Computed values

Mg2Pd3In3 (space group P63/mcm) by r2SCAN => permittivity at 633 nm (ε1) -20, permittivity at 633 nm (ε2) 28
monoclinic C$_{9}$H$_{10}$AgNO$_{2}$ (001) (space group P2$_{1}$, No. 4), H termination above H (out of CH), C (out of CH), H, C, C and CH, from the bulk band edges by r2SCAN+rVV10 => surface electron affinity 1.53 eV